Compound	Space group	Theory	Result
GeSe (germanium selenide)	I4/m, tetragonal	LDA	unit cell volume 415.0 Å³; number of atoms in the cell 16
In2Sc3N5	R3m, rhombohedral	GGA-PBEsol	unit cell volume (hexagonal axes) 441.8 Å³; number of atoms in the cell 30; volume per atom 14.73 Å³
LaLu2Ga2	Fmmm	GGA-PBEsol	unit cell volume 502.4 Å³; number of atoms in the cell 20
Cd3Hg3S2Se4	P1, triclinic	HSE	unit cell volume 336.1 Å³; number of formula units Z 1; volume per atom 28.01 Å³
Ti2TaAl3	Cmmm, orthorhombic	PET-OMAD-S (machine-learned potential)	unit cell volume (12 atoms) 190.7 Å³
Y4MgS7	Cm, monoclinic	r²SCAN	unit cell volume 592.6 Å³; number of formula units Z 2
BAl6PAs6	Imm2	GGA-PBE	unit cell volume 608.2 Å³; number of formula units Z 2; volume per atom 21.72 Å³
Sn4As3	R-3m, rhombohedral	GGA-PBEsol	unit cell volume (hexagonal axes) 517.9 Å³; number of atoms in the cell 21
TaNb2N3	P-6m2, hexagonal	PET-OMat-S (machine-learned potential)	unit cell volume 66.31 Å³; number of formula units Z 1
ScGaAl2N4	I-4, tetragonal	PET-OMat-S (machine-learned potential)	unit cell volume 190.0 Å³; number of formula units Z 2
Sr2VO4F	Pc, monoclinic	r²SCAN	unit cell volume 994.6 Å³; number of atoms in the cell 64
Ag4AlGa3Te8	C2, monoclinic	r²SCAN	unit cell volume 981.1 Å³; number of atoms in the cell 32; volume per atom 30.66 Å³
Sc2Cl2IBr3	P1, triclinic	PET-MAD-S 1.6+D3(BJ) (machine-learned potential)	unit cell volume (8 atoms) 250.3 Å³; volume per atom 31.29 Å³
Ge2SeTe	Pm	r2SCAN+rVV10	unit cell volume 215.2 Å³; number of atoms in the cell 8
ilmenite-type nickel titanate	-	r²SCAN	unit cell volume (hexagonal axes, Z = 6) 300.0 Å³
CaCr2GeO6	Cc, monoclinic	PBE+U	unit cell volume 459.2 Å³; number of atoms in the cell 40
Ni2PdSn	F-43m, cubic	MACE-MPA-0 (machine-learned potential)	unit cell volume 229.0 Å³; number of formula units Z 4; volume per atom 14.31 Å³
La2PdRhO6	C2/m, monoclinic	r²SCAN	unit cell volume 267.2 Å³; number of formula units Z 2; volume per atom 13.36 Å³
Nb2W2O11	R-3m, rhombohedral	r2SCAN+D3(BJ)	unit cell volume (hexagonal axes) 695.5 Å³; number of formula units Z 3
Mg2LaPtGa	I4mm, tetragonal	rVV10	unit cell volume 227.0 Å³; number of formula units Z 2
PbV2O6	Pnma	r²SCAN	unit cell volume (Z = 4) 456.5 Å³; volume per atom 12.68 Å³
PbCaZrRuO6	F-43m, cubic	GGA-PBE	unit cell volume (40 atoms) 529.4 Å³
Al2O3 (alumina)	R-3, rhombohedral	GGA-PBEsol	unit cell volume (hexagonal axes) 270.8 Å³; number of formula units Z 6; volume per atom 9.027 Å³
Cs3LuCl6	R-3c, rhombohedral	HSE	unit cell volume (hexagonal axes) 2413 Å³; number of atoms in the cell 60